- ordered In$_{0.75}$Ga$_{0.25}$As [Amm2, orthorhombic]: WC average volume per atom 28.3 Å³ per atom
- C$_6$H$_8$B$_2$Te$_4$ [P$\bar{1}$, triclinic], pressurized to 2 GPa: r2SCAN+D3(BJ) average volume per atom 14.2 Å³ per atom
- AlRhSe$_3$ [Pnma, orthorhombic]: r2SCAN average volume per atom 23.6 Å³ per atom
- Co$_5$PtSe$_{12}$ [C2/m, monoclinic]: r2SCAN+rVV10 average volume per atom 18.7 Å³ per atom